Computed values

We ran r2SCAN with HSE06 band edges on Zr on Y's site in pyrochlore Y2Ge2O7 (space group Fd-3m) (remark: further charges may be stable) and found that its zero-phonon transition energy for hole capture by the q = 0 defect is 4.50 eV, its relaxation energy E_rel (hole capture, initial charge 0) is 0.89 eV, its mean phonon energy of the q → q + 1 hole-capture transition with q = 0 is 74 meV, its S (Huang–Rhys, lower bound) for h⁺ capture at q = 0 is 12.0, its classical barrier ΔEb for non-radiative hole capture in the 0 charge state is 3.69 eV and its emission maximum assuming radiative hole capture by a center of charge 0 is 3.62 eV.
We ran r2SCAN with HSE06 band edges on Te_Sb in BaSbO₂Cl (space group Cmcm) (in the growth limit that most favours this defect) (remark: further charges may be stable) and found that its formation energy E_f of the defect with charge +1 for a Fermi level at the top of the valence band is -0.87 eV, its formation energy E_f of the defect with charge 0 for a Fermi level at the top of the valence band is 1.83 eV, its formation energy E_f of the defect with charge -1 for a Fermi level at the top of the valence band is 4.57 eV, its formation energy E_f of the defect with charge -2 for a Fermi level at the top of the valence band is 7.93 eV and its formation energy E_f of the defect with charge -3 for a Fermi level at the top of the valence band is 11.05 eV.
We ran r2SCAN + spin-orbit coupling on Sc₃O₃Se (space group R3̄) and found that its valence-band spin splitting is 0.00 meV, its coefficient α of the SOC-induced valence-band spin splitting is 0.00 eV Å, its magnitude of the conduction-band spin splitting is 0.00 meV and its conduction band spin splitting parameter αc is 0.00 eV Å.
When Ca2ZrSe4 (space group Pbam) (at 300 K) is calculated with r2SCAN+rVV10, the lattice heat conductivity is 1.5 W/m·K, the isotope-pure lattice thermal conductivity (LTC) is 1.6 W/m·K, the lattice thermal conductivity at a crystallite size of 100 nm is 1.3 W/m·K, the lattice thermal diffusivity is 1.0 mm²/s, the ρc_v is 1.54 MJ/(m³ K) and the heat-capacity-weighted anharmonic phonon linewidth as a percentage of frequency is 5.8.
When lanthanum triiodide (LaI₃) (space group Cmcm) is calculated with r2SCAN+rVV10, the main component Vzz of the EFG tensor at La is -4.82 ×10²¹ V/m², the La quadrupolar asymmetry parameter ηQ is 0.02, the size of the La NMR quadrupolar coupling CQ is 24.0 MHz and the highest ν_NQR(La) is 5.14 MHz.
We ran r2SCAN on MgFeRh4Al2 (space group P4/mmm) and found that its main component Vzz of the EFG tensor at Rh is 0.33 ×10²¹ V/m² and its Rh quadrupolar asymmetry parameter ηQ is 0.98.
When MoCoB (space group Pnma) is calculated with r2SCAN, the ε2^inter(0.5 eV) is 83, the ε2^inter(0.75 eV) is 54, the ε2^inter(1 eV) is 54, the ε2^inter(1.25 eV) is 46, the ε2^inter(1.5 eV) is 46 and the ε2^inter(2 eV) is 35.
When F_O in SrHfSi₃O₉ (space group P6̄c2) (at fractional coordinates (0.09, 0.39, 0.12), position 12l) is calculated with r2SCAN with HSE06 band edges, the transition level (-/+) above Ev is 5.15 eV and the transition level (-/+) below Ec is 1.39 eV.
When the (011̄1) surface of glaserite-type Cs₃NaMo₂O₈ (top layer half a plane of Cs, then O) is calculated with r2SCAN, the position of filled surface states above the valence band edge is 0.33 eV and the mean in-plane tensile surface stress is 0.4 N/m.
When Mg₁₄CrSn (space group Amm2) is calculated with r2SCAN, the main component Vzz of the EFG tensor at Cr is 0.52 ×10²¹ V/m², the Cr quadrupolar asymmetry parameter ηQ is 0.63, the size of the Cr NMR quadrupolar coupling CQ is 1.90 MHz, the highest ν_NQR(Cr) is 1.01 MHz, the main component Vzz of the EFG tensor at Sn is 3.78 ×10²¹ V/m² and the Sn quadrupolar asymmetry parameter ηQ is 0.29.
When iodine pentachloride (ICl₅) (space group Pm) is calculated with r2SCAN+rVV10, the ε2^inter(3 eV) is 1.7 and the ε2^inter(5 eV) is 5.0.
We ran r2SCAN+rVV10 on CuVP₂S₆ (space group P1) and found that its energy above the ground-state hull is 18 meV atom⁻¹, its E_coh is 3.99 eV atom⁻¹ and its crystallographic density Dx is 3.07 g/cc.